Simulation summary

Ag3TaS4 [P-43m], holes | r2SCAN with spin–orbit coupling | S (600 K, doping 1e+18 cm⁻³): 683 μV K⁻¹ | S (600 K, doping 1e+19 cm⁻³): 486 μV K⁻¹ | S (600 K, doping 1e+20 cm⁻³): 295 μV K⁻¹ | S (600 K, doping 1e+21 cm⁻³): 126 μV K⁻¹